{"formula": "Sr2Hg4AlInSi2", "sg": "C2", "xc": "vdW-DF-C09", "cell volume (20 atoms) [Å³]": 462.7}
{"formula": "In6PSb5", "sg": "C2", "xc": "r2SCAN", "cell volume (24 atoms) [Å³]": 802.6}
{"formula": "CBr4", "sg": "I-42m", "xc": "HSE06+D3", "cell volume (Z = 2) [Å³]": 335.0}
{"formula": "MgTlSbCl6", "sg": "P312", "xc": "PET-OMat-S (machine-learned potential)", "cell volume [Å³]": 286.4, "number of formula units Z": 1, "volume per atom [Å³]": 31.83}
{"formula": "TiAlPt10P2", "sg": "I4/mmm", "xc": "optPBE-vdW", "cell volume (28 atoms) [Å³]": 438.1, "volume per atom [Å³]": 15.65}
{"formula": "CuAl3", "sg": "R-3m", "xc": "PBE", "cell volume (hexagonal axes) [Å³]": 181.7, "number of formula units Z": 3, "volume per atom [Å³]": 15.14}
{"formula": "HfNi5", "sg": "Cmmm", "xc": "HSE12s", "cell volume [Å³]": 141.9, "number of formula units Z": 2}
{"formula": "Lu3Be2Si3", "sg": "Cmcm", "xc": "PBEsol", "cell volume (Z = 4) [Å³]": 537.0, "volume per atom [Å³]": 16.78}